Calculated properties

When ilmenite NiTiO3 (R-3) is calculated with BEEF-vdW, the max. atomic spin moment ms is 1.545 Bohr magnetons. As measured, it has an ordered moment of 2.2 μB (trigonal, for Ni, 4.2 K).
When Cu2B2S3Se (C2) is calculated with r2SCAN (remark: without LO-TO splitting), the highest phonon wavenumber at q = 0 (without LO–TO splitting) is 643 cm^-1.
We ran DD-RSH-CAM with spin-orbit coupling on ordered SrSe0.25S0.75 (C2/m) and found that its calculated difference between the lowest direct and fundamental band gaps (E_dir − Eg) in DD-RSH-CAM is 0.40 eV.
We ran r2SCAN+rVV10 on glassy Hf23.4Zr6.8Al3.7O66 (remark: a learned potential made the glass) and found that its density ρ is 8.122 g/cm^3, its Young's modulus E is 148.001 GPa, its cation coordination number (mean) is 6.224, its mean bond length ⟨d⟩ is 2.083 Å and its energy of formation from the elements is -3.671 eV per atom.